formula & space group & system & theory & remark & result & experimental value \\
\hline
rock-salt KBr & Fm-3m & +3% uniaxial strain along [111], other dimensions held & GGA-PBEsol & - & ε(0) 6 & unstrained KBr (Fm-3m): static permittivity 4.78 (bulk) \\
hexagonal PrCuPb & P6$_{3}$/mmc, hexagonal & conduction electrons & HSE06 hybrid DFT & - & thermoelectric power at room temperature and a carrier density of 1e+18 cm⁻³ -5 uV/K; thermoelectric power at room temperature and a carrier density of 1e+19 cm⁻³ -5 uV/K; thermoelectric power at room temperature and a carrier density of 1e+20 cm⁻³ -5 uV/K; thermoelectric power at room temperature and a carrier density of 1e+21 cm⁻³ -10 uV/K & - \\
triclinic CuS$_{2}$C$_{2}$O$_{6}$F$_{6}$ & P$\bar{1}$, triclinic & - & HSE06+D3(BJ) & - & calculated band gap E$_{g}$ 3.9 eV & - \\
LaV2Si2C & P4/mmm & - & PET-OMAD-S (machine-learned potential) & - & elastic modulus C$_{44}$ 92.19 GPa; ν$_{VRH}$ 0.240; polycrystalline longitudinal sound velocity 6.789 km/s; v$_{t}$ (polycrystal) 3.973 km/s; elastic-constant Debye temperature T$_{D}$ 532.1 K & - \\
monoclinic C$_{2}$H$_{2}$N$_{8}$O$_{3}$Pb & C2/c, monoclinic & hole carriers & r2SCAN + spin-orbit coupling & - & thermoelectric power at 600 K and a carrier density of 1e+18 cm⁻³ 771 uV/K; thermoelectric power at 600 K and a carrier density of 1e+19 cm⁻³ 573 uV/K; thermoelectric power at 600 K and a carrier density of 1e+20 cm⁻³ 374 uV/K; thermoelectric power at 600 K and a carrier density of 1e+21 cm⁻³ 173 uV/K & - \\
hexagonal TiFe$_{6}$Ge$_{4}$Si$_{2}$ & P6/mmm, hexagonal & +3% uniaxial strain parallel to [1$\bar{1}$00] & HSEsol & doubtful: the run may have ended in a false, metastable or unconverged electronic or spin state & N(E) within ~0.4 eV of E$_{F}$ 0.321 states/eV per atom; largest local magnetic moment (spin contribution) 2.664 μ_B & - \\
trirutile copper(II) tantalate & - & -4.5% [110] uniaxial strain, lateral dimensions fixed & GGA-PBEsol & - & calculated band gap E$_{g}$ 0.0 eV & unstrained CuTa2O6 (phase not stated): band gap 2.4 eV (approximate) \\
trigonal AgMnScCl$_{6}$ & P$\bar{3}$1c, trigonal & - & r2SCAN+U & - & Sc–Cl nearest-neighbor distance 2.50 Å; Mn–Cl nearest-neighbor distance 2.54 Å; Ag–Cl nearest-neighbor distance 2.77 Å & - \\
ZrTiV4 & I-4m2 & - & r2SCAN meta-GGA & - & plasma energy 2.67 eV; RMS Fermi velocity 1.62 ×10⁵ m/s; ρλ 12.1 ×10⁻¹⁶ Ω m²; smallest principal plasma frequency 2.57 eV; largest principal plasma frequency 2.71 eV; ρ$_{0λ}$ along the best axis 11.6 ×10⁻¹⁶ Ω m² & - \\
monoclinic CsCuMnCl$_{5}$ & C2/c, monoclinic & - & r2SCAN+U+rVV10 & - & valence band edge splitting ΔE$_{v}$ between spin channels 0.69 eV; opposite-spin CBM relative to the overall CBM 3.50 eV & - \\
K3VF6 & C2/m & - & r2SCAN+U & elastically unstable & 44 component of the elastic stiffness tensor in Voigt notation -2.6 GPa; 55 component of the elastic stiffness tensor in Voigt notation 20.1 GPa; 66 component of the elastic stiffness tensor in Voigt notation 3.6 GPa; 15 component of the elastic stiffness tensor in Voigt notation 5.3 GPa; 25 component of the elastic stiffness tensor in Voigt notation -6.1 GPa; 35 component of the elastic stiffness tensor in Voigt notation -9.3 GPa & - \\
monoclinic InAlSe$_{2}$ & Cm, monoclinic & - & r2SCAN+rVV10 & - & Al–Se nearest-neighbor distance 2.36 Å; In–Se nearest-neighbor distance 3.01 Å & - \\
tetragonal HgCdTe$_{2}$ & I$\bar{4}$2d, tetragonal & - & r2SCAN + spin-orbit coupling & - & VB spin splitting 4 meV; conduction-band spin splitting 0.00 meV; spin-splitting parameter α of the conduction band 0.30 eV Å & - \\
tetragonal Y$_{4}$RhZn$_{3}$ & P4/mmm, tetragonal & - & r2SCAN meta-GGA & - & ε$_{2}$^inter(0.5 eV) 34; ε$_{2}$^inter(0.75 eV) 21; ε$_{2}$^inter(1 eV) 18; ε$_{2}$^inter(1.25 eV) 20; ε$_{2}$^inter(1.5 eV) 18; ε$_{2}$^inter(2 eV) 13 & - \\
Ir(110) contact to MoS$_{2}$ monolayer & - & - & r2SCAN+rVV10 & - & work of adhesion W$_{adh}$ for rigid separation 1.939 J m-2; height of the monolayer above the substrate surface 2.154 Å; contact work function 4.884 eV & - \\
cubic Cu$_{3}$TaS$_{4}$(110) on cubic SiC$_{2}$N$_{4}$(110) & - & - & r2SCAN+rVV10 & - & smallest cross-interface atomic separation 1.91 Å & - \\
hexagonal Zr$_{3}$SiC$_{2}$ & P6$_{3}$/mmc, hexagonal & - & r2SCAN with the coupling to phonons & - & r2SCAN electronic specific heat coefficient γ, including any spin-orbit correction 6.05 mJ/(mol K²) & - \\
amorphous Zr90Hf10 oxide & - & - & r2SCAN+rVV10 & a learned potential made the glass & mean Born effective charge (BEC) on hafnium atoms 5.13 e; mean Born effective charge (BEC) on oxygen atoms -2.60 e; mean Born effective charge (BEC) on zirconium atoms 5.21 e & - \\
monoclinic K$_{3}$VO$_{3}$S & P2$_{1}$/m, monoclinic & native oxygen interstitial & r2SCAN with HSE06 band edges & - & no. of unpaired e⁻ (charge +1) 1; no. of unpaired e⁻ (charge 0) 0.00; no. of unpaired e⁻ (charge -1) 1; no. of unpaired e⁻ (charge -2) 0.00 & - \\
hexagonal CdZnSSe & P6$_{3}$mc, hexagonal & -1% (10$\bar{1}$0) biaxial strain & PET-OMAD-S+D3(BJ) (machine-learned potential) & - & mean atomic volume 23 Å³/atom & - \\
Pt/InAs(110) Schottky contact & - & - & r2SCAN with HSE06 band edges & this method failed a lab check: a barrier's change between two contacts on one III–V crystal; this method failed a lab check: a barrier's change between two nitrides or other such compounds on Si or Ge & n-type Schottky barrier height -0.34 eV; p-type Schottky barrier height 0.59 eV & - \\
cubic Sc$_{2}$PtPd & Fm$\bar{3}$m, cubic & - & GGA-PBEsol & - & lowest zone-center optical phonon frequency (negative if imaginary) 69.33 cm⁻¹; electron-phonon coupling strength λ 0.494; mean free path of electrons at room temperature 5.910 nm & - \\
Ca4AsNTe & Cmcm & - & r2SCAN+rVV10 & - & 44 component of the elastic stiffness tensor in Voigt notation 29.2 GPa; 55 component of the elastic stiffness tensor in Voigt notation 53.0 GPa; 66 component of the elastic stiffness tensor in Voigt notation 30.4 GPa & - \\
HgCdO2 & R-3m & interstitial O & r2SCAN with HSE06 band edges & further charges may be stable & acceptor level (0/-) above E$_{v}$ 1.66 eV; acceptor level (0/-) below E$_{c}$ 0.25 eV; double acceptor level (-/2-) above E$_{v}$ 1.89 eV; double acceptor level (-/2-) below E$_{c}$ 0.02 eV & - \\
tetragonal BaCaRh$_{2}$Ge$_{2}$ & P4mm, tetragonal & - & WC & - & N(E) within ~0.2 eV of E$_{F}$ 0.565 states/eV per atom & - \\
orthorhombic Sr$_{3}$GeO(100) on cubic InP(110) & - & - & r2SCAN+rVV10 & - & work per unit area to separate the interface into two free surfaces 1.30 J m-2; smallest cross-interface atomic separation 2.57 Å & - \\
cubic Au$_{3}$NbTe$_{4}$ & P$\bar{4}$3m, cubic & - & r2SCAN and r2SCAN+rVV10 & - & largest electro-optic tensor element r$_{ij}$ 1.46 pm/V; maximum electro-optic figure of merit n³r 47.5 pm/V; largest n³r divided by the dielectric constant along the field 4.27 pm/V; optical refractive index 3.193 & - \\
orthorhombic manganese tellurite (MnTeO$_{3}$) & Pnma, orthorhombic & - & r2SCAN+U & - & per-atom electron population of the occupied O(2p) states 5.1; centroid of the occupied O 2p PDOS (E$_{VBM}$ = 0) -3.57 eV & - \\
tetragonal MgRu$_{4}$Si$_{3}$ & P4/mmm, tetragonal & - & r2SCAN meta-GGA & - & E$_{form}$ -0.6 eV atom⁻¹ & - \\
rhombohedral hafnium disulfide (HfS$_{2}$) & R$\bar{3}$m, rhombohedral & substitutional tantalum on the hafnium site & HSE06 hybrid DFT & further charges may be stable & donor level (+/0) above E$_{v}$ 1.45 eV; donor level (+/0) below E$_{c}$ 0.33 eV & - \\
Ga7N2P5 & R3m & - & r2SCAN meta-GGA & - & lowest zone-center optical phonon frequency (negative if imaginary) 48.16 cm⁻¹ & - \\
Ta6O & C2/m & - & r2SCAN meta-GGA & - & 46 component of the elastic stiffness tensor in Voigt notation 2.9 GPa & - \\